Calculated properties

1. CsLi2Cl3 (space group P-4m2): AM05 conventional cell volume 156.7 Å³, number of formula units Z 1
2. TaTi$_{5}$ (space group P$\bar{6}$2m, #189): PET-OMat-S (machine-learned potential) conventional cell volume 104.7 Å³, number of atoms in the cell 6
3. TiSSe (space group P3m1): PBE+D3(BJ) conventional cell volume (Z = 2) 117.8 Å³, volume per atom 19.63 Å³
4. ULaAs$_{2}$ (space group P4/mmm, #123): DFT (PBEsol) conventional cell volume (Z = 1) 102.2 Å³
5. Al$_{8}$Cu (space group I4/mmm, #139): DFT (r2SCAN) conventional cell volume 276.5 Å³, number of atoms in the cell 18
6. AlBP2 (space group P-4m2): DFT (r2SCAN) conventional cell volume (Z = 1) 63.54 Å³, volume per atom 15.89 Å³
7. ZnRh$_{2}$Ta (space group I4/mmm, #139): r2SCAN+D3(BJ)+SOC conventional cell volume 114.4 Å³, number of formula units Z 2
8. rutile ZnF2 (space group P42/mnm): DFT (PBEsol) conventional cell volume (Z = 2) 69.67 Å³
9. Ti$_{2}$Hf (space group P6/mmm, #191): DFT (r2SCAN) conventional cell volume 57.36 Å³, number of atoms in the cell 3
10. HfSi$_{2}$O$_{6}$ (space group C222, #21): PET-OMAD-S (machine-learned potential) conventional cell volume (18 atoms) 304.7 Å³
11. WMo2GaB3 (space group Cmcm): DFT (r2SCAN) conventional cell volume 303.8 Å³, number of formula units Z 4
12. AlGa$_{3}$As$_{3}$Sb (space group Cm, #8): MACE-MPA-0 (machine-learned potential) conventional cell volume (16 atoms) 399.5 Å³, volume per atom 24.97 Å³
13. DySO$_{4}$F (space group Pnma, #62): DFT (r2SCAN) conventional cell volume (28 atoms) 366.5 Å³
14. CdLi$_{2}$SiSe$_{4}$ (space group I$\bar{4}$2m, #121): DFT (PBEsol) conventional cell volume 374.2 Å³, number of formula units Z 2
15. TaInOF$_{4}$ (space group C2, #5): r2SCAN+rVV10 conventional cell volume 218.1 Å³, number of formula units Z 2
16. In$_{2}$Al$_{2}$AsBi$_{3}$ (space group R3m, #160): PET-MAD-S 1.6 (machine-learned potential) conventional cell volume (hexagonal axes) 784.0 Å³, number of atoms in the cell 24
17. ZnCdSe$_{2}$ (space group P$\bar{4}$m2, #115): Stillinger-Weber (force field) conventional cell volume 100.4 Å³, number of formula units Z 1
18. CrGe$_{2}$ (space group Fmmm, #69): DFT (PBEsol) (remark: doubtful: it relaxed to a cell whose proportions differ from the given one's by over 8%) conventional cell volume 161.6 Å³, number of atoms in the cell 12
19. Cu$_{8}$USc$_{3}$Si$_{8}$ (space group I4mm, #107): DFT (PBEsol) conventional cell volume 581.8 Å³, number of atoms in the cell 40, volume per atom 14.55 Å³
20. PbCoNb (space group F$\bar{4}$3m, #216): DFT (PBEsol) conventional cell volume 213.6 Å³, number of formula units Z 4
21. TiSi$_{2}$O$_{6}$ (space group C222, #21): DFT (r2SCAN) conventional cell volume 280.2 Å³, number of atoms in the cell 18
22. Cs2AgAlC6 (space group Imm2): DFT (r2SCAN) conventional cell volume (20 atoms) 537.6 Å³, volume per atom 26.88 Å³
23. Ru$_{2}$LaSi$_{2}$ (space group I4/mmm, #139): r2SCAN+rVV10 conventional cell volume (10 atoms) 176.9 Å³
24. AlIrHfMg (space group F$\bar{4}$3m, #216): PBEsol+D3(BJ)-ATM conventional cell volume (16 atoms) 251.5 Å³